Calculated properties

Formula	Symmetry	System	Functional	Remark	Seebeck coefficient (1e+18 cm⁻³ doping, 600 K) [μV K⁻¹]	Seebeck coefficient (1e+19 cm⁻³ doping, 600 K) [μV K⁻¹]	Seebeck coefficient (1e+20 cm⁻³ doping, 600 K) [μV K⁻¹]	Seebeck coefficient (1e+21 cm⁻³ doping, 600 K) [μV K⁻¹]
LiAlMo2O8	P-1	electron carriers	HSE06 + spin-orbit coupling	The electrons are so heavy that they may hop rather than move in bands, which the calculation assumes	-793	-594	-396	-199
BiMgO3	Pnma	electron carriers	HSE06 + spin-orbit coupling	-	9	8	2	-33